First-principles data

Crystal, Symmetry, System, Functional, ΔE_H (RPBE) [eV], ΔE_S (RPBE) [eV], Difference in energy of adsorption (H minus S) at the GGA-RPBE level [eV]
Mo3Nb3Te8, R3, "(10-11)-oriented surface, slab: large", RPBE, 0.12, -0.66, 0.78